First-principles data

crystal  space group  method  remark  result
orthorhombic ScOsP  Pnma, orthorhombic  r²SCAN  -  magnetic moment 0.00 μB/formula unit
monoclinic MnSbF₈  P2₁, monoclinic  r2SCAN+U+rVV10  the magnetic order is undecided  net moment 4.0 μB/formula unit
super-tetragonal bismuth iron oxide  -  optB88-vdW  -  net magnetic moment 0.00 μB/formula unit
tetragonal Sc₄Mg₅Ag  P4/mmm, tetragonal  r²SCAN  -  total magnetic moment 0.00 μB per formula unit
KNaUCl6  Cm  PBEsol  another spin order may be lower  net moment per formula unit 2.00 μB
monoclinic Mg₃MnScN₄  P2₁/m, monoclinic  HSE06  -  net magnetic moment 0.00 μB per formula unit
rhombohedral GdYAs₂  R-3m, rhombohedral  PBEsol  -  magnetic moment 6.97 μB/formula unit
cubic KBi₂  Fd-3m, cubic  r2SCAN+rVV10  -  total magnetic moment 0.00 μB/formula unit